DFT results

Crystal  Symmetry  Functional  Lowest polar phonon frequency [1/cm]
SrLaMgRuO6  Pc  derived from displacements and Berry phases for the dielectric response (r2SCAN)  114
Ba2LaRuO6  C2/m  derived from displacements and Berry phases for the dielectric response (r2SCAN)  97